First-principles data

* VSb2O4 (space group P42/mbc): r2SCAN net magnetization 0.00 μ_B/atom
* KAlTe2 (space group I-42d): HSE06+D3 net magnetization 0.00 μ_B/atom